MoO3 [I23] by r²SCAN -> net magnetic moment 0.00 μB/formula unit
Zr2TcAu [Fm-3m] by r²SCAN -> net magnetic moment 0.00 μB/formula unit
BiIn3Te2 [I4/mmm] by r2SCAN+rVV10 -> net magnetic moment 0.00 μB/formula unit
Zr$_4$Ti$_3$GeO$_{16}$ [P1] by r²SCAN -> net magnetic moment 0.00 μB/formula unit